Calculated properties

[r²SCAN with HSE06's shift] amorphous hafnium silicon strontium oxynitride (Hf0.66Si0.18Sr0.16O1.079N0.508) (remark: a learned potential made the glass): calculated optical band gap (Tauc) = 3.71 eV, refractive index n at λ = 633 nm = 2.149
[r²SCAN with HSE06's shift] amorphous Ge0.31Se0.25Sb0.23Te0.21 (remark: a learned potential made the glass; this method failed a lab check: Tauc gap, between like materials): calculated optical band gap (Tauc) = 0.487 eV
[r²SCAN with HSE06's shift] amorphous Si0.5Mg0.39B0.11Ox (remark: a learned potential made the glass): calculated optical band gap (Tauc) = 6.087 eV, refractive index n at λ = 633 nm = 1.569
[r²SCAN with HSE06's shift] amorphous As0.49S0.22Sb0.16Se0.13 (remark: a learned potential made the glass; this method failed a lab check: Tauc gap, between like materials): calculated optical band gap (Tauc) = 1.188 eV
[r²SCAN with HSE06's shift] amorphous Si53Al47 oxynitride with 29% N (remark: a learned potential made the glass): calculated optical band gap (Tauc) = 5.332 eV, refractive index n at λ = 633 nm = 1.729
[r²SCAN with HSE06's shift] amorphous silicon aluminum oxynitride (Si0.55Al0.45O0.944N0.554) (remark: a learned potential made the glass): calculated optical band gap (Tauc) = 5.397 eV, refractive index n at λ = 633 nm = 1.771
[r²SCAN with HSE06's shift] amorphous Si0.87K0.13Ox (remark: a learned potential made the glass): calculated optical band gap (Tauc) = 7.108 eV, refractive index n at λ = 633 nm = 1.464
[r²SCAN with HSE06's shift] amorphous Nb61Si39 oxide (remark: a learned potential made the glass): calculated optical band gap (Tauc) = 4.47 eV, refractive index n at λ = 633 nm = 1.859